First-principles data

Within GGA-PBEsol, Ga7AlP4Sb4 in R3m is found to have a volume of the conventional unit cell (hexagonal axes) of 1165 Å³ and a number of formula units Z of 3.

Within SevenNet-0 (machine-learned potential), Ba$_{2}$RhNi$_{2}$ in R$\bar{3}$m is found to have a cell volume (hexagonal axes, 15 atoms) of 481.1 Å³.

Within PBE+D3(BJ), MoSSe in P-3m1 is found to have a unit-cell volume (6 atoms) of 110.7 Å³.

polar orthorhombic ZrO$_{2}$ was studied in GGA-PBE, where its unit cell volume equals 140.0 Å³ and its number of formula units Z equals 4.

Mg$_{4}$LaGa$_{3}$ in P4/mmm was studied in HISS, where its unit cell volume (Z = 1) equals 181.4 Å³.

Within MS2, ScAg$_{2}$ in I4/mmm is found to have a unit-cell volume (6 atoms) of 109.6 Å³.

Mn$_{4}$As$_{3}$ in C2/m was studied in r²SCAN, where its cell volume V equals 479.1 Å³ and its number of formula units Z equals 4.

Within r2SCAN+rVV10, ScNiGa in Imma is found to have a conventional cell volume (Z = 4) of 178.5 Å³.

Hf2Rh6C in Fm-3m was studied in GGA-PBEsol, where its cell volume V equals 498.6 Å³, its number of formula units Z equals 4 and its volume per atom equals 13.85 Å³.

Within PBE+D3, B3 LiCl is found to have a unit cell volume of 160.4 Å³ and a number of atoms in the cell of 8.

strontium uranium sulfide (Sr3US6) in #167 was studied in r2SCAN+rVV10, where its volume of the unit cell (hexagonal axes) equals 1617 Å³ and its number of formula units Z equals 6.

Sr$_{2}$Fe$_{2}$OS$_{2}$Cl$_{2}$ in I4/mmm was studied in MACE-MPA-0 (machine-learned potential), where its volume of the unit cell equals 373.9 Å³ and its number of formula units Z equals 2.

Within PET-OMAD-S (machine-learned potential), BaMg$_{3}$Se$_{4}$ in Pm$\bar{3}$m is found to have a volume of the conventional unit cell (Z = 1) of 203.4 Å³ and a volume per atom of 25.43 Å³.

TaWC in P3m1 was studied in r²SCAN, where its cell volume V (Z = 1) equals 39.27 Å³ and its volume per atom equals 13.09 Å³.

Sr$_{4}$TaP in P$\bar{3}$m1 was studied in r²SCAN, where its volume of the conventional unit cell (78 atoms) equals 3440 Å³.

Within GGA-PBEsol, Ge$_{2}$SiC in P3m1 is found to have a volume of the unit cell of 127.6 Å³ and a number of atoms in the cell of 8.

Within r2SCAN+rVV10, RbZrSe$_{2}$ in R$\bar{3}$m is found to have a unit cell volume (hexagonal axes, Z = 3) of 316.8 Å³.

Within rMS-RPBEl, BaYAuTe$_{3}$ in Cmcm is found to have a conventional cell volume of 785.4 Å³, a number of atoms in the cell of 24 and a volume per atom of 32.72 Å³.

TiMo$_{3}$C$_{4}$ in P$\bar{3}$m1 was studied in r²SCAN, where its volume of the unit cell equals 81.44 Å³ and its number of formula units Z equals 1.

Within GGA-PBEsol, InGa5Al2P2As6 in Fmm2 is found to have a unit-cell volume of 1453 Å³ and a number of formula units Z of 4.

V$_{7}$Ni$_{6}$C$_{8}$ in P6/m was studied in GGA-PBE, where its unit cell volume (Z = 1) equals 206.8 Å³.

Within GGA-PBEsol, CaNiPd$_{2}$ in P4/mmm is found to have a volume of the unit cell of 62.52 Å³ and a number of formula units Z of 1.

Within r²SCAN, rock-salt LaS in Fm$\bar{3}$m is found to have a unit cell volume (Z = 4) of 204.2 Å³ and a volume per atom of 25.52 Å³.

Within PET-MAD-S 1.6 (machine-learned potential), TaNbP$_{2}$ in P3m1 is found to have a unit cell volume of 77.54 Å³ and a number of formula units Z of 1.

La$_{2}$RhGe in Amm2 was studied in rMS-RPBEl, where its unit cell volume equals 202.3 Å³ and its number of atoms in the cell equals 8.

Within r²SCAN, SrMoFe in P4/nmm is found to have a volume of the conventional unit cell (48 atoms) of 1339 Å³.

SnSiO4 in P321 was studied in r²SCAN, where its cell volume (24 atoms) equals 463.2 Å³ and its volume per atom equals 19.30 Å³.

Within PBE+SOC, NaAgTe in P4/nmm is found to have a cell volume of 157.5 Å³ and a number of formula units Z of 2.

Ti$_{2}$Al in P6$_{3}$/mmc was studied in r²SCAN, where its unit cell volume equals 98.69 Å³ and its number of atoms in the cell equals 6.

WVO$_{4}$ in I4$_{1}$md was studied in GGA-PBEsol, where its cell volume equals 249.1 Å³ and its number of atoms in the cell equals 24.

Within r²SCAN, CaAl$_{2}$P$_{2}$ in R$\bar{3}$m is found to have a unit cell volume (hexagonal axes, 15 atoms) of 320.4 Å³.

Hf$_{3}$RuN$_{4}$ in Cmmm was studied in r²SCAN, where its volume of the unit cell (Z = 2) equals 183.6 Å³.